First-principles data

[PET-OMat-S (machine-learned potential)] Mn8Pt in I4/mmm: conventional cell volume (Z = 2) = 224.5 Å³
[WC] Cu2PS4 in I-42m: conventional cell volume = 261.9 Å³, number of formula units Z = 2
[DFT-r2SCAN] PdCuAg in Cmcm: conventional cell volume (Z = 4) = 175.3 Å³, volume per atom = 14.61 Å³
[r²SCAN+D3(BJ)] antimony in C2/m: conventional cell volume = 122.9 Å³, number of atoms in the cell = 4, volume per atom = 30.71 Å³
[DFT-HSE06] β-lead(IV) oxide in P4_2/mnm: conventional cell volume = 82.68 Å³, number of formula units Z = 2, volume per atom = 13.78 Å³
[DFT-r2SCAN] LiCa6NiMn2O12 in R32: conventional cell volume (hexagonal axes) = 747.8 Å³, number of atoms in the cell = 66
[DFT-r2SCAN] Hf2In4Ti in P4/mbm: conventional cell volume = 320.9 Å³, number of formula units Z = 2
[DFT-r2SCAN] RbCuZrS3 in Cmcm: conventional cell volume = 545.8 Å³, number of formula units Z = 4
[DFT-PBEsol] CoGeLa in I4_1md: conventional cell volume (12 atoms) = 242.3 Å³
[DFT-r2SCAN] Ga3Hf4Lu2N3 in Cmcm: conventional cell volume (48 atoms) = 770.9 Å³
[DFT-PBEsol] AsLiMn in P4/nmm: conventional cell volume (Z = 2) = 92.96 Å³
[r²SCAN+U] NaFe(SO4)F·2H2O in P2_1/m: conventional cell volume = 280.3 Å³, number of formula units Z = 2, volume per atom = 10.01 Å³